KYMnWO6 (space group P21) / DFT (r2SCAN) / volume of the unit cell: 249.6 Å³ / number of atoms in the cell: 20 / volume per atom: 12.48 Å³
Ni7Pt (space group Fm-3m) / DFT (r2SCAN) / volume of the conventional unit cell (Z = 4): 361.0 Å³
bcc indium / PBE+D3 / volume of the conventional unit cell (2 atoms): 54.20 Å³
cubic lithium sulfide / MS2 / unit-cell volume: 182.6 Å³ / number of atoms in the cell: 12
KYS2 (space group R-3m) / PET-OMat-S (machine-learned potential) / volume of the conventional unit cell (hexagonal axes, Z = 3): 314.2 Å³
Ge3Sb2Se3Te3 (space group C2/m) / DFT (PBEsol) / cell volume (Z = 2): 577.7 Å³
CoRh3Sn8 (space group P422) / hybrid DFT (HSE06) / conventional cell volume (Z = 1): 228.2 Å³ / volume per atom: 19.02 Å³
Al3PAs2 (space group P3m1) / PET-OMAD-S (machine-learned potential) / unit cell volume: 132.2 Å³ / number of atoms in the cell: 6 / volume per atom: 22.04 Å³
MnCr2CuN (space group P4/mmm) / DFT (r2SCAN) / cell volume V: 59.98 Å³ / number of atoms in the cell: 5
Sr2CoTcO6 (space group C2/m) / r2SCAN+U / unit cell volume: 244.2 Å³ / number of formula units Z: 2 / volume per atom: 12.21 Å³
antimony arsenide (space group R3m) / DFT (PBE) / unit cell volume (hexagonal axes): 160.4 Å³ / number of formula units Z: 3 / volume per atom: 26.73 Å³
antifluorite Li2Se (space group Fm-3m) / DFT (r2SCAN) / unit cell volume: 214.4 Å³ / number of atoms in the cell: 12 / volume per atom: 17.87 Å³
LiAgZn4Al2O8 (space group P21/c) / DFT (r2SCAN) / cell volume: 750.7 Å³ / number of formula units Z: 4
Ce2CoGe (space group P21/m) / DFT (r2SCAN) / cell volume V (Z = 2): 177.4 Å³
FeAsSe (space group P212121) / DFT (r2SCAN) / unit-cell volume (Z = 4): 194.3 Å³
ordered W0.25Mo0.75S1.5Se0.5 (space group P-6m2) / PBE+D3(BJ) / volume of the conventional unit cell: 214.3 Å³ / number of atoms in the cell: 12